DFT results

Within DFT (r2SCAN), tetragonal RhNi6Mn (P4/mmm, no. 123) is found to have an orbital-resolved DOS at EF for Mn 3d (eV⁻¹ per Mn atom) of 0.22, an orbital-resolved DOS at EF for Ni 3d (eV⁻¹ per Ni atom) of 0.89 and an orbital-resolved DOS at EF for Rh 4d (eV⁻¹ per Rh atom) of 1.39.
trigonal IrZnAsO6 (P-31c, no. 163) was studied in DFT (r2SCAN), where its Zn-site Vzz equals -0.60 ×10²¹ V/m², its EFG asymmetry parameter η at the Zn site equals 0.00, its magnitude of CQ(Zn) equals 1.76 MHz, its highest pure quadrupole resonance frequency of zinc equals 0.527 MHz, its As-site Vzz equals 2.95 ×10²¹ V/m² and its EFG asymmetry parameter η at the As site equals 0.00.
Within r²SCAN+rVV10 shifted to the HSE06 gap, monoclinic Np2CeCs2S6 (C2/m, no. 12) is found to have a refractive index along c* at a wavelength of 589 nm of 2.06, a refractive index n at 31° from [100] (λ = 589 nm) of 2.56 and a refractive index for 589 nm light polarised at an angle of 31° to the b-axis of 3.33.
hexagonal BiFeMg14 (P-6m2, no. 187) was studied in DFT (r2SCAN), where its Bader partial charge averaged over Fe sites equals -3.73 e and its Bader partial charge averaged over Bi sites equals -2.57 e.